Task: estimate the HSE06+D3(BJ) result for rhombohedral AlGaSnI6 (No. 146) (under uniaxial strain of +1% in the [1-100] direction).
Answer: minimum optical phonon frequency ω_min at the Γ point (imaginary modes negative) 25.17 cm⁻¹

Task: estimate the r2SCAN result for cubic Lu3YO (No. 221) (pressurized to 0.5 GPa).
Answer: minimum optical phonon frequency ω_min at the Γ point (imaginary modes negative) 110.8 cm⁻¹

Q: What does r2SCAN give for monoclinic Cu2MgSiTeSe3 (No. 8) (remark: signs depend on the cell's orientation)?
A: The d31 coefficient for second-harmonic generation is 38.6 pm/V, the d32 coefficient for second-harmonic generation is -21.2 pm/V, the d33 coefficient for second-harmonic generation is 14.6 pm/V, the d13 coefficient for second-harmonic generation is 12.2 pm/V, the d12 coefficient for second-harmonic generation is 8.44 pm/V and the d11 coefficient for second-harmonic generation is 6.79 pm/V.

Q: What does r2SCAN give for tin-119 Mössbauer spectra of tetragonal SrRh2Sn2 (No. 139)?
A: The Sn isomer shift δ (vs. CaSnO3 or SnO2) is 1.80 mm/s, the quadrupole splitting (QS) at the Sn site is -0.69 mm/s, the principal EFG component V_zz at the Sn site is 8.32 ×10²¹ V/m² and the quadrupole asymmetry parameter for tin is 0.00.

Task: estimate the r²SCAN+rVV10 result for orthorhombic Cs2P2Se6 (No. 71) (at 300 kelvin).
Answer: median group velocity v_g of the heat carriers in the direction of maximum thermal conductivity 1.6 km/s and κ-weighted median phonon lifetime for transport along the most conductive direction 4.0 ps

Task: estimate the r²SCAN+U result for Cs2Ba2NpO6 (C2/m).
Answer: enthalpy of formation -2.73 eV per atom

Q: What does r2SCAN give for monoclinic ZrAgZn11 (No. 12)?
A: The elastic stiffness constant C44 is 81.3 GPa, the elastic stiffness constant C55 is 67.5 GPa, the elastic stiffness constant C66 is 66.1 GPa, the elastic stiffness constant C15 is 1.6 GPa, the elastic stiffness constant C25 is -0.7 GPa and the elastic stiffness constant C35 is 2.2 GPa.

Q: What does r2SCAN give for tetragonal Cu2PdGeSe4 (No. 121)?
A: The unscreened Drude plasma energy is 2.67 eV, the lowest principal unscreened plasma frequency is 2.50 eV, the ħω of the lowest plasmon is 16.66 eV, the solar energy absorption of an opaque layer is 60 %, the visible transmittance T_vis at a film thickness of 10 nm is 63 % and the width of the hyperbolic region is 0.00 eV.

Task: estimate the MS-B86bl result for a neutral V_Mg center (next to 4 Ag and 4 Mg) in cubic Mg2LaAg (No. 216) (64-atom simulation cell, with respect to the elemental phases) (remark: doubtful: it includes the strain energy of another functional's geometry).
Answer: energy of formation 1.45 eV

Task: estimate the HSE06 result for Y6BiSb3As2 (C2/m).
Answer: calculated E_gap with SO coupling 0.00 eV

Q: What does r2SCAN give for NbV3Ru4 (P4/mmm)?
A: The mean-field ordering temperature is 183 K, the θ_CW is 183 K and the magnon bandwidth W is 289 meV.

Task: estimate the HSE06 result for a Lu_Sc center in tetragonal LaScTiIr2 (No. 119) (on 1 of 5 sublattice sites).
Answer: ΔE_sub 0.54 eV

Task: estimate the r2SCAN result for monoclinic Y3Cu4Ag2 (No. 12).
Answer: ρλ along the worst axis 20.1 ×10⁻¹⁶ Ω m²

Task: estimate the HSE06 result for Rb6Br5 (C2/m).
Answer: calculated direct gap E_g^dir 1.58 eV

Task: estimate the BLYP result for tetragonal Na2MgI4 (No. 139).
Answer: electron effective mass 0.53 m_e

Task: estimate the r2SCAN result for monoclinic Tm2MoO6 (No. 15).
Answer: ΔE(VB1–VB2) 0.32 eV

Q: What does r2SCAN give for cubic Ag7In (No. 225)?
A: The calculated bandgap is 0.00 eV.

Task: estimate the r2SCAN result for orthorhombic YMoN3 (No. 40).
Answer: average phonon frequency of the Y atoms 152 cm⁻¹, average phonon frequency of the Mo atoms 269 cm⁻¹ and average phonon frequency of the N atoms 502 cm⁻¹

Task: estimate the r2SCAN result for Pt4AuCu (P4/mmm).
Answer: enthalpy of formation -0.03 eV per atom

Task: estimate the r²SCAN+rVV10 result for Pm-3m BaSnO3(100) on Cmcm Sr2Ta2O7(010), fit 2.
Answer: work of separation W_sep 1.26 J m-2, minimum interfacial distance 2.11 Å and interfacial dipole shift 0.495 eV

Task: estimate the r²SCAN with HSE06 band edges result for a Ge_i center in cubic Hf3GeO8 (No. 215).
Answer: no. of unpaired e⁻ (charge +4) 0.00, no. of unpaired e⁻ (charge +2) 0.00, no. of unpaired e⁻ (charge 0) 0.00, no. of unpaired e⁻ (charge -1) 1 and no. of unpaired e⁻ (charge -2) 0.00

Q: What does r²SCAN+rVV10 give for monoclinic Ba2AuAs2 (No. 12)?
A: The plasma energy ħω_p is 0.87 eV, the root-mean-square Fermi velocity is 4.45 ×10⁵ m/s, the product of resistivity and mean free path is 309 ×10⁻¹⁶ Ω m², the lowest Drude plasma frequency is 0.40 eV, the largest principal value of ω_p is 1.29 eV and the electrical resistivity times electron mean free path (ρ·λ) for transport along the best axis is 155 ×10⁻¹⁶ Ω m².

Task: estimate the r²SCAN+U result for monoclinic Zn3MnF8 (No. 8).
Answer: electron effective mass m_e* at 9° from the (001) normal 0.51 m_e and electron effective mass perpendicular to that direction 0.52 m_e

Q: What does r2SCAN give for G-phase Hf6Co16Ge7?
A: The total magnetic moment per atom is 0.00 μB/atom.